Calculated properties

B20 PtGa
functional: PBEsol + SOC
ħω_p: 2.8 eV
square root of the mean-square Fermi velocity: 0.46 ×10⁶ m/s
D(E_F) including both spins: 0.21 per eV per atom
EPC constant λ: 0.22
transport EPC parameter: 0.23
phonon energy ħω where cumulative λ_tr(ω) reaches λ_tr/2: 10 meV

Y2Pt2In (space group P4/mbm)
functional: PBEsol + SOC
ħω_p: 3.8 eV
square root of the mean-square Fermi velocity: 0.40 ×10⁶ m/s
D(E_F) including both spins: 0.74 per eV per atom
EPC constant λ: 0.62
transport EPC parameter: 0.64
phonon energy ħω where cumulative λ_tr(ω) reaches λ_tr/2: 9.3 meV

Hf4CN3 (space group Pm-3m)
functional: PBEsol + SOC
ħω_p: 7.4 eV
square root of the mean-square Fermi velocity: 0.96 ×10⁶ m/s
D(E_F) including both spins: 0.26 per eV per atom
EPC constant λ: 0.55
transport EPC parameter: 0.69
phonon energy ħω where cumulative λ_tr(ω) reaches λ_tr/2: 21 meV

Hf3Rh2In3 (space group P-62m)
functional: PBEsol + SOC
ħω_p: 3.5 eV
square root of the mean-square Fermi velocity: 0.46 ×10⁶ m/s
logarithmic moment ω_ln of the Eliashberg function: 12 meV
α²F(ω)/ω-weighted RMS phonon energy: 14 meV
λ⟨ω²⟩: 67 meV²
phonon energy at which the cumulative electron-phonon coupling λ(ω) reaches half its total: 12 meV

CuAl2-type Ta2Ni
functional: PBEsol + SOC
ħω_p: 3.7 eV
square root of the mean-square Fermi velocity: 0.27 ×10⁶ m/s
D(E_F) including both spins: 1.08 per eV per atom
EPC constant λ: 0.62
transport EPC parameter: 0.64
phonon energy ħω where cumulative λ_tr(ω) reaches λ_tr/2: 14 meV

NiRhAs (space group P4/nmm)
functional: r²SCAN
a-axis plasma energy: 3.5 eV
plasma energy along the c axis: 2.9 eV

YSc4Pd5 (space group P4/mmm)
functional: r²SCAN
ħω_p: 5.3 eV
square root of the mean-square Fermi velocity: 0.62 ×10⁶ m/s
logarithmic moment ω_ln of the Eliashberg function: 11 meV
α²F(ω)/ω-weighted RMS phonon energy: 15 meV
λ⟨ω²⟩: 68 meV²
phonon energy at which the cumulative electron-phonon coupling λ(ω) reaches half its total: 9.7 meV

CsCl-type ScIr
functional: PBEsol + SOC
ħω_p: 3.0 eV
square root of the mean-square Fermi velocity: 0.55 ×10⁶ m/s
logarithmic moment ω_ln of the Eliashberg function: 13 meV
α²F(ω)/ω-weighted RMS phonon energy: 23 meV
λ⟨ω²⟩: 20 meV²
phonon energy at which the cumulative electron-phonon coupling λ(ω) reaches half its total: 14 meV

Mo3P (space group I-42m)
functional: r²SCAN
ħω_p: 2.7 eV
square root of the mean-square Fermi velocity: 0.23 ×10⁶ m/s
D(E_F) including both spins: 0.75 per eV per atom
EPC constant λ: 0.94
transport EPC parameter: 0.93
phonon energy ħω where cumulative λ_tr(ω) reaches λ_tr/2: 19 meV

ErCo2B2 (space group I4/mmm)
functional: r²SCAN
ħω_p: 4.6 eV
square root of the mean-square Fermi velocity: 0.55 ×10⁶ m/s
logarithmic moment ω_ln of the Eliashberg function: 30 meV
α²F(ω)/ω-weighted RMS phonon energy: 42 meV
λ⟨ω²⟩: 440 meV²
phonon energy at which the cumulative electron-phonon coupling λ(ω) reaches half its total: 32 meV

BaPt5 (space group P6/mmm)
functional: r²SCAN
ħω_p: 4.4 eV
square root of the mean-square Fermi velocity: 0.53 ×10⁶ m/s
logarithmic moment ω_ln of the Eliashberg function: 11 meV
α²F(ω)/ω-weighted RMS phonon energy: 12 meV
λ⟨ω²⟩: 46 meV²
phonon energy at which the cumulative electron-phonon coupling λ(ω) reaches half its total: 10 meV

ordered Mg0.75Zn0.25Zr3 (space group P4/mmm)
functional: r²SCAN
ħω_p: 2.3 eV
square root of the mean-square Fermi velocity: 0.24 ×10⁶ m/s
D(E_F) including both spins: 0.83 per eV per atom
EPC constant λ: 0.56
transport EPC parameter: 0.56
phonon energy ħω where cumulative λ_tr(ω) reaches λ_tr/2: 14 meV